Calculated properties

With MACE-MPA-0 (machine-learned potential), we obtain for ZrTiSr2O6 in Fm-3m a unit cell volume of 538.5 Å³ and a number of formula units Z of 4.
Calculations on In3Al2Sb5 in I-4m2 with r2SCAN+D4 yield a unit cell volume (20 atoms) of 648.8 Å³.
Calculations on Sn2Cu2Pt in P-6m2 with DFT-r2SCAN yield a unit cell volume (5 atoms) of 91.53 Å³.
Calculations on BiGdO3 in P3m1 with DFT-r2SCAN yield a unit cell volume (5 atoms) of 74.60 Å³.
Calculations on Ga2TeSe in P2/m with rev-vdW-DF2 yield a unit cell volume of 224.0 Å³ and a number of formula units Z of 2.
With DFT-PBE, we obtain for In2CuPtMg2 in F222 a unit cell volume of 466.3 Å³, a number of formula units Z of 4 and a volume per atom of 19.43 Å³.
With DFT-r2SCAN, we obtain for Nb6NiPt in Pm-3 a unit cell volume of 134.6 Å³ and a number of formula units Z of 1.
With DFT-PBE, we obtain for WSiC2 in P3m1 a unit cell volume of 47.49 Å³ and a number of atoms in the cell of 4.
With DFT (LDA), we obtain for SnAg2BaSe3Te in P1 a unit cell volume of 218.8 Å³ and a number of formula units Z of 1.
Calculations on RhOsNdB2 in Fdd2 with DFT-r2SCAN yield a unit cell volume of 598.0 Å³, a number of formula units Z of 8 and a volume per atom of 14.95 Å³.
With PBEsol+U, we obtain for AlBiO3 in R-3c a unit cell volume (hexagonal axes, Z = 6) of 321.6 Å³.
With DFT-r2SCAN, we obtain for Zr24W7N48Te in Cm a unit cell volume of 2005 Å³ and a number of atoms in the cell of 160.
Calculations on Ag3SeO4F in P-43m with HISS yield a unit cell volume (Z = 1) of 135.0 Å³.
With DFT-PBEsol, we obtain for InGa3AlP5 in R3m a unit cell volume (hexagonal axes) of 635.5 Å³ and a number of atoms in the cell of 30.
Calculations on NbBiSr2O6 in P4/mmm with DFT-PBE yield a unit cell volume (Z = 1) of 155.3 Å³.
With DFT-HSE06, we obtain for ZnPtY2O6 in R-3 a unit cell volume (hexagonal axes) of 361.0 Å³ and a number of formula units Z of 3.
Calculations on Mg3K2SiP4 in Ibam with DFT-r2SCAN yield a unit cell volume (40 atoms) of 972.4 Å³.
Calculations on GaAlNH3Se3 in P2_1 with rev-vdW-DF2 yield a unit cell volume of 319.3 Å³ and a number of atoms in the cell of 18.
Calculations on SrBaS2O8 in R-3 with AM05 yield a unit cell volume (hexagonal axes) of 529.2 Å³ and a number of atoms in the cell of 36.
With DFT-r2SCAN, we obtain for AlGaSc3N5 in I4mm a unit cell volume of 211.3 Å³, a number of formula units Z of 2 and a volume per atom of 10.57 Å³.
Calculations on NbTaO5 in P2/m with MACE-MPA-0 (machine-learned potential) yield a unit cell volume of 245.1 Å³ and a number of atoms in the cell of 14.
With DFT-r2SCAN, we obtain for orthorhombic yttrium fluoride in Pnma a unit cell volume of 191.5 Å³, a number of atoms in the cell of 16 and a volume per atom of 11.97 Å³.
Calculations on Np3LaSr2N8 in Cm with DFT-r2SCAN yield a unit cell volume (Z = 2) of 491.4 Å³ and a volume per atom of 17.55 Å³.
Calculations on ZnCoTe2 in R-3m with DFT-PBEsol yield a unit cell volume (hexagonal axes, Z = 3) of 241.4 Å³.
Calculations on Ti5Si in R32 with DFT-HSE06 yield a unit cell volume (hexagonal axes, Z = 3) of 289.5 Å³.
Calculations on WZn2CaAs4 in I-42m with DFT-r2SCAN yield a unit cell volume (Z = 2) of 405.8 Å³.
With DFT-r2SCAN, we obtain for Nb2TiC2 in R-3m a unit cell volume (hexagonal axes) of 187.9 Å³ and a number of atoms in the cell of 15.
Calculations on NbTaC2 in P4/mmm with WC yield a unit cell volume of 44.19 Å³, a number of formula units Z of 1 and a volume per atom of 11.05 Å³.
With HSE06+D3, we obtain for Ga2ZnGeN4 in I-42m a unit cell volume of 177.6 Å³ and a number of atoms in the cell of 16.
Calculations on rutile tungsten dioxide with DFT (LDA) yield a unit cell volume (Z = 2) of 64.48 Å³.
Calculations on OsLi2F6 in P4_2/mnm with DFT-r2SCAN yield a unit cell volume of 196.0 Å³, a number of formula units Z of 2 and a volume per atom of 10.89 Å³.
Calculations on CuKH2 in I-42d with DFT-r2SCAN yield a unit cell volume of 213.3 Å³, a number of formula units Z of 4 and a volume per atom of 13.33 Å³.